| Formula | Space group | Method | Density [g/cm³] | Energy above competing phases [meV/atom] | Cohesive energy [eV/atom] | experimental value |
|---|---|---|---|---|---|---|
| As2S3 | P63 | r²SCAN+rVV10 | 3.17 | 23 | 3.22 | As2S3 (monoclinic, P21/c): density 3.43 g/cm³; As2S3 (phase not stated): cohesive energy 3.32 eV per atom (heats of formation) |